First-principles data

Ge5SeS4 (C2/m), electrons by r2SCAN + SOC (remark: The undoped crystal's own electrons and holes change the coefficient by 10 μV/K or more up to 10¹⁹ per cm³ at 300 K, up to 10¹⁹ at 600 K and up to 10²⁰ at 900 K, and the second set's often at heavier doping and lower temperature too. Those values, of which some even have their sign reversed, hang on the gap, and on giving electrons and holes the same relaxation time. r2SCAN usually makes a gap too narrow. HSE06 gives these bands a gap of 0.14 eV) => maximum power factor divided by relaxation time at 300 K with a Seebeck coefficient magnitude of at least 100 μV/K 12 ×10¹⁰ W/(m K² s), maximum power factor divided by relaxation time at 600 K with a Seebeck coefficient magnitude of at least 100 μV/K 51 ×10¹⁰ W/(m K² s)
hexagonal Au$_{5}$Mn (No. 189) by r²SCAN => wavenumber of the lowest-lying optical phonon at the Brillouin zone centre (negative if imaginary) 49.76 1/cm
orthorhombic Sn$_{4}$Au$_{4}$Ba$_{3}$ (No. 71) by r²SCAN => spectral extent of optical hyperbolicity 0.00 eV, mean interband ε″ (800–2500 nm) 33
tetragonal InPt$_{2}$Ti$_{2}$ (No. 136) by r²SCAN => density of states at the Fermi level with spin-orbit coupling 0.64 per eV per atom
cubic Pu$_{3}$SrK$_{4}$O$_{12}$ (No. 229) by r2SCAN shifted to the HSE06 gap => α$_{dir}$(589 nm) 0.00 per μm, η$_{max}$ of an ideal 0.5 μm thick solar cell (direct transitions only) 14.5 %
tetragonal Hf$_{2}$La$_{3}$N$_{6}$ (No. 139) by HSE06 => calculated E$_{g}$ (one spin channel) 1.82 eV
monoclinic MnMgKCl$_{6}$ (No. 15) by r2SCAN+U+rVV10 => magnetization M 0.44 μ_B/atom
monoclinic BiTeSe (No. 12) by HSE06 + SOC => σ/τ (undoped, best-conducting axis, 300 K) 0.0041 ×10¹⁸ per Ω m s, σ/τ (undoped, best-conducting axis, 600 K) 0.34 ×10¹⁸ per Ω m s, σ/τ (undoped, best-conducting axis, 900 K) 2.0 ×10¹⁸ per Ω m s, undoped conductivity-to-relaxation-time ratio in the second most conductive principal direction at 300 K 0.0024 ×10¹⁸ per Ω m s, undoped conductivity-to-relaxation-time ratio in the second most conductive principal direction at 600 K 0.23 ×10¹⁸ per Ω m s, undoped conductivity-to-relaxation-time ratio in the second most conductive principal direction at 900 K 1.4 ×10¹⁸ per Ω m s
C40 CrSi2 (P6222) by PBE0 => ΔH$_{f}$ -0.07 eV atom⁻¹; vs lab value: formation enthalpy = -100.5 kJ/mol (hexagonal, 298 K)
CaYNi2 (R3m) by r2SCAN+rVV10 => mean Ca Bader volume 18.2 Å^3, mean Y Bader volume 32.2 Å^3, mean Ni Bader volume 22.0 Å^3
Heusler GaNbNi$_{2}$(110) by RPBE => H adsorption energy (RPBE) -0.72 eV, OH adsorption energy (RPBE) -1.312 eV, H adsorption energy minus OH adsorption energy (RPBE) 0.60 eV
triclinic C$_{18}$H$_{14}$N$_{2}$O$_{4}$S (No. 2) by r2SCAN+rVV10 => energy above hull (E$_{hull}$) 212 meV per atom, cohesive energy 5.22 eV atom⁻¹, D$_{calc}$ 1.54 g/cm^3